With r2SCAN+rVV10, we obtain for zircon-type TaBO₄ (110)/cubic GaN (110) a work of interfacial separation of 1.98 J/m^2, a minimum interfacial distance of 1.88 Å and an interfacial dipole energy of 0.999 eV.
With r2SCAN+rVV10, we obtain for cubic HfO₂ (111)/tetragonal BaZrN₂ (001) a work of interfacial separation of 0.93 J/m^2, a minimum interfacial distance of 2.03 Å and an interfacial dipole energy of 2.51 eV.
With r2SCAN+rVV10, we obtain for L12 Ni₃Si (100)/monoclinic Y₂SiO₅ (201̄) (remark: this method failed a lab check: work of separation) a work of interfacial separation of 1.49 J/m^2.
With r2SCAN+rVV10, we obtain for body-centered cubic Mo (110)/tetragonal ZnF₂ (100), coincidence cell 3 (remark: this method failed a lab check: work of separation) a work of interfacial separation of 1.77 J/m^2.
With r2SCAN+rVV10, we obtain for Cr(110) on VN(110) (rock salt structure) a work of separation (WoS) of 4.19 J/m^2, a work of adhesion (lesser of the work of separation and twice the metal surface energy) of 4.19 J/m^2, a contact angle θ of 70 deg and an interfacial distance of 1.79 Å.
With r2SCAN+rVV10, we obtain for P63/mmc WSe2(0001) on R-3m MgAl2Se4(0001) a work of interfacial separation of 0.243 J/m^2, a minimum interfacial distance of 3.66 Å and an interfacial dipole energy of 0.0651 eV.
With r2SCAN+rVV10, we obtain for P63mc CdSe(11-20) on Pnma GeSe(100) a work of interfacial separation of 0.272 J/m^2, a minimum interfacial distance of 3.08 Å and an interfacial dipole energy of 0.189 eV.
With r2SCAN+rVV10, we obtain for tetragonal Mo₂B (101)/cubic ZnS (110) (remark: this method failed a lab check: work of separation) a work of interfacial separation of 2.13 J/m^2.